According to G0W0's levels and their symmetry (from r2SCAN, with HSE06's spin-orbit coupling), NaBiHg4Se3 (P-43m) (start: r²SCAN) has a class margin from G₀W₀ quasiparticle energies of 0.89 eV and an E<sub>inv</sub> (G0W0, negative for inverted bands) of -1.44 eV.
According to G0W0's levels and their symmetry (from r2SCAN, with HSE06's spin-orbit coupling), CdIn<sub>2</sub>SnAs<sub>4</sub> (I-42m, #121) (start: r²SCAN) has a class margin from G₀W₀ quasiparticle energies of 0.16 eV and an E<sub>inv</sub> (G0W0, negative for inverted bands) of 0.16 eV.